Computed values

| Crystal | Symmetry | Theory | Surface energy [J m⁻²] | Φ [eV] |
|---|---|---|---|---|
| CuTa2 | I4/mcm | r2SCAN+rVV10, for its lowest face | 2.89 | 4.58 |